{"compound": "MgYSc", "space_group": "P4/nmm, no. 129", "method": "GGA-PBEsol", "volume of the unit cell (Z = 2) [Å³]": 153.9, "volume per atom [Å³]": 25.65}